Computed values

Hf2ZrTiO8 in Cmm2, +2.4% biaxial strain in the (001) plane; PBEsol (remark: without LO-TO splitting); highest zone-center phonon: 744 cm⁻¹
trigonal BaLaPt2Zn2 in P-3m1, trigonal; HSE06 (remark: without LO-TO splitting); highest zone-center phonon: 175 cm⁻¹
rhombohedral Cu2InSnSb2 in R3m, rhombohedral; PET-OMat-S (machine-learned potential) (remark: doubtful: it relaxed to a cell whose proportions differ from the given one's by over 8%; without LO-TO splitting); highest zone-center phonon: 131 cm⁻¹
MgSb2 in Pna21; MACE-MPA-0 (machine-learned potential) (remark: without LO-TO splitting); highest zone-center phonon: 274 cm⁻¹
Lu2Ag2Se3S in Cm, at 2 GPa; r²SCAN (remark: without LO-TO splitting); highest zone-center phonon: 297 cm⁻¹
trigonal Ta2NbSiC4 in P3m1, trigonal; PET-OMat-S (machine-learned potential) (remark: without LO-TO splitting); highest zone-center phonon: 702 cm⁻¹
Hg3ZnS2Te2 in Pmm2; Stillinger-Weber (force field) (remark: without LO-TO splitting); highest zone-center phonon: 409 cm⁻¹
tetragonal Ag2CuTaTe4 in P-42m, tetragonal; PBEsol (remark: without LO-TO splitting); highest zone-center phonon: 210 cm⁻¹